{"formula": "tetragonal Pt5InP", "sg": "P4/mmm", "xc": "HSE06", "remark": "without LO-TO splitting", "highest-frequency Γ mode without LO–TO splitting [cm-1]": 335}
{"formula": "trigonal BaCaCu2Ga2", "sg": "P-3m1", "xc": "r2SCAN", "barium electric field gradient (Vzz) [×10²¹ V/m²]": -13.2, "Ba quadrupolar asymmetry parameter ηQ": 0.00, "magnitude of e²qQ/h at the Ba site [MHz]": 75.4, "highest NQR transition frequency for Ba [MHz]": 37.7, "calcium electric field gradient (Vzz) [×10²¹ V/m²]": 0.48, "Ca quadrupolar asymmetry parameter ηQ": 0.00}
{"formula": "monoclinic NpTaO4", "sg": "P2/c", "xc": "r2SCAN", "magnetic moment [μB/atom]": 0.00}
{"formula": "monoclinic NbPd2Te3", "sg": "P2_1/m", "xc": "r2SCAN+rVV10", "average Bader charge of Pd [e]": -0.35, "average Bader charge of Nb [e]": 1.34, "average Bader charge of Te [e]": -0.21}
{"formula": "cubic ZrVZn4", "sg": "F-43m", "xc": "r2SCAN", "11 component of the elastic stiffness tensor in Voigt notation [GPa]": 207, "12 component of the elastic stiffness tensor in Voigt notation [GPa]": 69.9, "44 component of the elastic stiffness tensor in Voigt notation [GPa]": 70.9}
{"formula": "CuZn(110)/monolayer phosphorene", "xc": "r2SCAN+rVV10 with HSE06 band edges", "remark": "this method failed a lab check: a barrier's change between two contacts, against spectra", "φBn [eV]": 0.491, "φBp [eV]": 1.03}
{"formula": "cubic LiTcF6", "sg": "Fm-3m", "case": "neutral Tc vacancy, supercell size: 32 atoms", "xc": "r2SCAN", "remark": "doubtful", "mean outward NN displacement Δr around the defect [Å]": 0.196}
{"formula": "hexagonal CsMgCl3 (21-30) surface", "sg": "P6_3/mmc", "xc": "r2SCAN", "E_surf [J/m²]": 0.18}